First-principles data

K₃Ag₃P₂ (potassium silver phosphide) (R3̄m) by MACE-MPA-0 (machine-learned potential) -> cell volume V (hexagonal axes, Z = 3) 655.0 Å³, volume per atom 27.29 Å³
Zn₂Si₂Sb₃As (C2) by GGA-PBEsol -> unit-cell volume 408.2 Å³, number of formula units Z 2
Mg₃Al₂O₆ (magnesium aluminum oxide) (R3m) by MACE-MPA-0 (machine-learned potential) -> cell volume V (hexagonal axes, 33 atoms) 361.4 Å³
Li₃Ga₂AlS₃O₃ (P1) by GGA-PBEsol -> unit cell volume 154.9 Å³, number of formula units Z 1, volume per atom 12.91 Å³
LaYGa₂Zn₂ intermetallic (P3̄m1) by GGA-PBEsol -> volume of the conventional unit cell (Z = 1) 125.4 Å³, volume per atom 20.91 Å³
Cs₂HfF₆ (cesium hafnium fluoride) (P3̄m1) by r²SCAN -> volume of the unit cell (Z = 1) 175.9 Å³
Cd₂In₃GaO₈ (cadmium indium gallium oxide) (R3̄m) by GGA-PBE -> unit cell volume (hexagonal axes) 578.4 Å³, number of atoms in the cell 42
SnSTe (Pmc2₁) by DFT-LDA -> cell volume (Z = 4) 307.1 Å³
Li₃Sn intermetallic (Fm3̄m) by r²SCAN -> cell volume 283.2 Å³, number of formula units Z 4
Li2TaNbSe6 (R3) by GGA-PBE -> unit cell volume (hexagonal axes) 670.0 Å³, number of formula units Z 3
TiVGe (titanium vanadium germanide) (I4/mmm) by r²SCAN -> volume of the unit cell 180.0 Å³, number of formula units Z 4
cubic TaC by GGA-PBE -> volume of the conventional unit cell (8 atoms) 89.85 Å³
W2Mo (Fmmm) by PET-OMAD-S (machine-learned potential) -> volume of the unit cell (12 atoms) 187.1 Å³
Sr₁₄Al₈Ge₃ (strontium aluminum germanide) (R3̄) by r²SCAN -> cell volume (hexagonal axes, Z = 6) 4977 Å³
Ti₂CS MAX phase by r²SCAN -> unit cell volume (Z = 2) 99.68 Å³
CaScCu₂Si₂ (calcium scandium copper silicide) (P3̄m1) by r2SCAN-L -> cell volume V (Z = 1) 105.5 Å³
RbNbO2 (Pma2) by r2SCAN+rVV10 -> unit cell volume 350.1 Å³, number of formula units Z 4
TaWV₂C₄ (tantalum tungsten vanadium carbide) (C2/m) by r2SCAN+D3(BJ) -> unit cell volume 156.5 Å³, number of formula units Z 2, volume per atom 9.782 Å³
ScTi5C6 (C2/m) by r²SCAN -> volume of the conventional unit cell (24 atoms) 252.0 Å³
Sc2Ga5Te2 (I4/mmm) by r²SCAN -> volume of the conventional unit cell (Z = 2) 381.4 Å³
CdGeBr₄ (C2/m) by BEEF-vdW -> unit cell volume (12 atoms) 393.0 Å³
CuAgN2C2O2 (C2/m) by HSE06+D3 -> volume of the unit cell 235.6 Å³, number of formula units Z 2
Nb₄Co₃Ni₃Al₂ intermetallic (Pm) by HSE -> unit cell volume (Z = 1) 156.2 Å³
LaI₃ (lanthanum iodide) (P6₃/m) by PBE+D3(BJ) -> cell volume (Z = 2) 306.2 Å³
LiInTe₂ (lithium indium telluride) (P3m1) by GGA-PBEsol -> conventional cell volume 128.0 Å³, number of atoms in the cell 4
Cu₃FeSe₄ (copper iron selenide) (P4̄3m) by HSE -> volume of the conventional unit cell 176.1 Å³, number of atoms in the cell 8
Cu₂InGaO₄ (copper indium gallium oxide) (P3̄m1) by BLYP -> cell volume V 108.2 Å³, number of formula units Z 1
YbPb intermetallic (P4/mmm) by r²SCAN -> unit cell volume 56.62 Å³, number of formula units Z 1, volume per atom 28.31 Å³
PbSnSTe (P4/mmm) by DFT-LDA -> unit-cell volume 112.3 Å³, number of formula units Z 1
SrMgCu₂Cd₂ intermetallic (P3̄m1) by r²SCAN -> unit cell volume (Z = 1) 132.3 Å³
half-Heusler TiCoSb by r2SCAN+rVV10 -> cell volume V (12 atoms) 198.8 Å³
MgO (magnesium oxide) by MS2 -> unit cell volume (Z = 4) 73.92 Å³